{"formula": "calcium orthoplumbate", "sg": "#55", "xc": "DD-r²SCANH with spin-orbit coupling", "offset of the lowest direct gap above the band gap computed with DD-r²SCANH [eV]": 0.30}